Calculated properties

At the r2SCAN+U level, WNiO$_{4}$ (space group #12) shows an electron density of states mass of 4.7 m_e, an effective density of conduction states at 300 K of 2.5e+20 per cm³, a distance to the next conduction band of its spin of 0.03 eV, a distance to the conduction bottom of the other spin of 0.28 eV, a hole mass of 4.5 m_e and a hole density of states mass of 5.0 m_e.
At the r²SCAN level, TcMg$_{2}$LiN$_{4}$ (space group #31) shows an electron density of states mass of 4.0 m_e, an effective density of conduction states at 300 K of 2e+20 per cm³, a distance to the next conduction band of 0.00 eV, a hole mass of 3.0 m_e, a hole density of states mass of 6.6 m_e and an effective density of valence states at 300 K of 4.3e+20 per cm³.